Y6AuZn5 (space group Cmmm) was studied in r2SCAN, where its energy of formation equals -0.5 eV per atom.
Within PBEsol, AlB4P3As2 (space group R3m) is found to have an energy of formation of -0.2 eV per atom.
ZnCrN2 (space group Pna2_1) was studied in r2SCAN, where its energy of formation equals -0.4 eV per atom.
CsOH (space group Cmc2_1) was studied in rev-vdW-DF2, where its energy of formation equals -1.4 eV per atom. Experiment gives CsOH (Cmcm) a formation enthalpy of -416.2 kJ/mol (298.15 K).
Within r2SCAN, Fe3Co2Si5 (space group P2_12_12_1) is found to have an energy of formation of -0.4 eV per atom.
Within HSE06, HfZr3In2 (space group P-3m1) is found to have an energy of formation of -0.3 eV per atom.
Within r2SCAN, Zr2Mg3Ge (space group Pmm2) is found to have an energy of formation of -0.1 eV per atom.
Within r2SCAN+rVV10, TaSe5 (space group Cmcm) is found to have an energy of formation of -0.4 eV per atom.
BaAg3F12 (space group R-3c) was studied in r2SCAN, where its energy of formation equals -1.7 eV per atom.
Within rev-vdW-DF2, TaNb2VC2 (space group P3m1) (remark: doubtful: it includes the strain energy of another functional's geometry) is found to have an energy of formation of -0.5 eV per atom.
ZrMnIn5 (space group P4/mmm) was studied in r2SCAN, where its energy of formation equals -0.2 eV per atom.
Within PBEsol, Rh2Zn4GeSi (space group P-6m2) is found to have an energy of formation of -0.4 eV per atom.
Within LDA, Pd3TeSe5 (space group P3m1) (remark: doubtful: it includes the strain energy of another functional's geometry) is found to have an energy of formation of -0.3 eV per atom.
GeSi2N4 (space group Cc) was studied in r2SCAN, where its energy of formation equals -0.9 eV per atom.
Within MS2, Mg3ZnO4 (space group Pm-3m) (remark: doubtful: it includes the strain energy of another functional's geometry) is found to have an energy of formation of -2.4 eV per atom.
Within LAK, Ta2WSi3C6 (space group P3m1) is found to have an energy of formation of 0.0 eV per atom.